Crystal  Space group  System  Functional  Remark  Magnetic moment [μB/atom]
La2InSi  Amm2, No. 38  -  r2SCAN  -  0.26
Fe2Rh3Al  Cmmm, No. 65  -  r2SCAN  -  1.46
Fe3Cu  Pmm2, No. 25  -  r2SCAN+rVV10  -  2.07
MgB2O4  I41/acd, No. 142  -  r2SCAN  -  0.00
Sr3Ga3Ge2TaO14  P321  -  HSE06  -  0.00
Na3PdO4  P2/c, No. 13  -  r2SCAN  -  0.12
FeV(BO3)2  R32, No. 155  -  r2SCAN+U  -  0.00
La2MnZnAs2O2  P-4m2, No. 115  -  PBEsol  -  0.00
AgHfTi2S6  P-31m  -  r2SCAN  -  0.00
Hf3TiAu6  Amm2  -  r2SCAN  -  0.17
La4InBiO  Cmcm, No. 63  -  r2SCAN+rVV10  -  0.22
Zn3BeTe4  I-42m, No. 121  -  r2SCAN0  -  0.00
Ba4Cu3Mn2O4S4  Ibam, No. 72  -  r2SCAN  the magnetic order is undecided  0.00
CaLa3Te4  Cmmm, No. 65  -  r2SCAN+rVV10  -  0.00
Sc5SiTe4  I4/m, No. 87  -  r2SCAN  -  0.07
LaPtSb  F-43m  -  r2SCAN  -  0.00
MoRuIrO6  P3m1, No. 156  -1% (0001) biaxial strain  revTPSS  -  0.21
UFeGa  P-62m, No. 189  +2.4% [0001] uniaxial strain, lateral dimensions fixed  PBEsol  -  0.23
CoPO4  Pnma, No. 62  -  r2SCAN+U  -  0.00
MnSc2O4  Fd-3m, No. 227  -  r2SCAN+U  -  0.00
L12 Ni3Si  -  -  rVV10  -  0.00
Hg2ZnTe3  Cc, No. 9  -  r2SCAN+rVV10  -  0.00
ScTiFeSi2  C2/m, No. 12  -  r2SCAN  -  0.00
BaSr5Fe2Ga2O12  Amm2, No. 38  -  r2SCAN+U  -  0.00